First-principles data

Crystal, Symmetry, Functional, Remark, Result
hexagonal sodium disulfide, P-6m2, r2SCAN meta-GGA, -, unit-cell volume 89.59 Å³; number of atoms in the cell 4; volume per atom 22.40 Å³
orthorhombic SrAgSF, Ibca, r2SCAN meta-GGA, -, unit-cell volume 614.4 Å³; number of formula units Z 8; volume per atom 19.20 Å³
Mg4SiGeO8, F-43m, MS1, -, unit-cell volume 546.5 Å³; number of formula units Z 4
triclinic BaSc22C17 (barium scandium carbide), P-1, r2SCAN meta-GGA, -, unit-cell volume (Z = 1) 631.2 Å³; volume per atom 15.78 Å³
WMoC, P21/c, r2SCAN meta-GGA, -, unit-cell volume (Z = 4) 149.2 Å³
YZnAsO, P4/nmm, LDA+U, -, unit-cell volume 129.9 Å³; number of formula units Z 2; volume per atom 16.24 Å³
LuCuSe2, Pnma, r2SCAN meta-GGA, -, unit-cell volume 358.4 Å³; number of formula units Z 4
chalcopyrite ZnSiP2, I-42d, DFT (PBEsol), -, unit-cell volume 299.3 Å³; number of atoms in the cell 16
wurtzite-stannite Cu2ZnGeS4, Pmn21, DFT (PBEsol), -, unit-cell volume (Z = 2) 291.1 Å³
tetragonal Nb-Mo compound NbMo7, P4/mmm, r²SCAN+D3(BJ)+SOC, -, unit-cell volume 125.4 Å³; number of atoms in the cell 8
hexagonal ScBN2, P-6m2, DFT-LDA, doubtful: it relaxed to a cell whose proportions differ from the given one's by over 8%, unit-cell volume 50.92 Å³; number of formula units Z 1
rhombohedral GaAlB3N5, R3m, PET-MAD-S 1.6 (machine-learned potential), -, unit-cell volume (hexagonal axes) 235.3 Å³; number of formula units Z 3; volume per atom 7.843 Å³
NbRhP, Pnma, r2SCAN meta-GGA, -, unit-cell volume 170.2 Å³; number of formula units Z 4
tetragonal W-Rh-Al compound WRh5Al4, P4/mmm, r2SCAN meta-GGA, -, unit-cell volume (10 atoms) 134.5 Å³
tetragonal MoZrN2 (molybdenum zirconium nitride), P4/mmm, vdW-DF, -, unit-cell volume 46.36 Å³; number of formula units Z 1
tetragonal In2GaAsSb2, P-4m2, HISS, -, unit-cell volume (12 atoms) 361.1 Å³
orthorhombic Mg-Au-Ga compound MgAuGa, Pnma, r2SCAN meta-GGA, -, unit-cell volume (Z = 4) 216.4 Å³; volume per atom 18.03 Å³
orthorhombic aluminum niobate, Cmmm, HSE06 hybrid DFT, -, unit-cell volume 123.0 Å³; number of atoms in the cell 12
empressite (AgTe), -, LAK, it relaxed far from the starting structure, unit-cell volume (Z = 16) 969.9 Å³; volume per atom 30.31 Å³
orthorhombic nickel digermanide, Cmce, r2SCAN meta-GGA, -, unit-cell volume (Z = 8) 355.7 Å³; volume per atom 14.82 Å³
trigonal GeBi2Sb2Te7, P-3m1, rVV10, -, unit-cell volume (Z = 1) 407.6 Å³
rhombohedral In3Ga4P7 (indium gallium phosphide), R3m, GFN1-xTB (tight binding), -, unit-cell volume (hexagonal axes) 1000 Å³; number of atoms in the cell 42
hexagonal aluminum diboride, P6/mmm, r2SCAN meta-GGA, -, unit-cell volume (3 atoms) 25.38 Å³
trigonal W2MoS2Se2Te2, P3m1, r²SCAN+D3(BJ), -, unit-cell volume (Z = 1) 195.4 Å³
AgGa3, P4/mmm, SG4, -, unit-cell volume (Z = 1) 67.88 Å³
rhombohedral Sr2SeTe, R3m, DFT (PBEsol), -, unit-cell volume (hexagonal axes) 396.5 Å³; number of formula units Z 3; volume per atom 33.05 Å³
orthorhombic ordered MgTe0.2Se0.8, Immm, r2SCAN meta-GGA, -, unit-cell volume 433.4 Å³; number of atoms in the cell 20
NaZn2AlSe4, P1, N12, -, unit-cell volume 388.4 Å³; number of atoms in the cell 16
rhombohedral yttrium orthoaluminate, R-3c, SevenNet-0+D3(BJ) (machine-learned potential), -, unit-cell volume (hexagonal axes) 305.6 Å³; number of atoms in the cell 30
trigonal ordered In0.25Al0.75As0.5Sb0.5, P3m1, PET-MAD-S 1.6 (machine-learned potential), -, unit-cell volume 218.8 Å³; number of atoms in the cell 8; volume per atom 27.35 Å³
tetragonal Rh-Cd-Zn-In compound Rh5CdZnIn37, P4, r2SCAN meta-GGA, -, unit-cell volume 1070 Å³; number of formula units Z 1
monoclinic ordered InSe0.75S0.25, P21, PBEsol+D3, -, unit-cell volume (16 atoms) 394.1 Å³